Within r2SCAN, CaPd4Si2 [P42/mnm] is found to have a unit cell volume (14 atoms) of 228.6 Å³.

SnHf2SiO8 [Pm] was studied in WC, where its unit cell volume equals 135.1 Å³ and its number of formula units Z equals 1.